With DFT (LDA), we obtain for CdIn₂PbO₆ (R3) a volume of the conventional unit cell (hexagonal axes, 30 atoms) of 388.2 Å³ and a volume per atom of 12.94 Å³.
Calculations on MgCd₂Te₃ (P3m1) with MACE-MPA-0 (machine-learned potential) yield a volume of the conventional unit cell of 432.7 Å³ and a number of formula units Z of 2.
Calculations on MgCdZnS3 (R3m) with AM05 yield a volume of the conventional unit cell (hexagonal axes) of 402.7 Å³ and a number of formula units Z of 3.
With rVV10, we obtain for uranium diarsenide (UAs₂) (P4/nmm) a volume of the conventional unit cell (Z = 2) of 134.4 Å³.
With DFT (LDA), we obtain for AsTe (Fm-3m) a volume of the conventional unit cell of 195.2 Å³, a number of atoms in the cell of 8 and a volume per atom of 24.41 Å³.
Calculations on PbMg₂SeTe₂ (Imm2) with DFT-PBEsol yield a volume of the conventional unit cell (12 atoms) of 418.0 Å³.
Calculations on K₂Cr₅O₁₂ (F-43m) with DFT-r2SCAN yield a volume of the conventional unit cell (228 atoms) of 3874 Å³.
Calculations on ZrIrCuZn (I-4m2) with DFT-PBEsol yield a volume of the conventional unit cell (8 atoms) of 119.9 Å³.
Calculations on Eu2AuGe (Fm-3m) with DFT-PBEsol yield a volume of the conventional unit cell of 386.9 Å³, a number of atoms in the cell of 16 and a volume per atom of 24.18 Å³.
With DFT-r2SCAN, we obtain for Ti₅Ga (Cmmm) a volume of the conventional unit cell (Z = 2) of 199.3 Å³.
Calculations on Hf₃ZrN₄ (Cmmm) with DFT-PBEsol yield a volume of the conventional unit cell of 183.1 Å³ and a number of formula units Z of 2.
Calculations on C6H8N2O3 (C2/c) with r²SCAN+D3(BJ) yield a volume of the conventional unit cell of 1332 Å³, a number of atoms in the cell of 152 and a volume per atom of 8.763 Å³.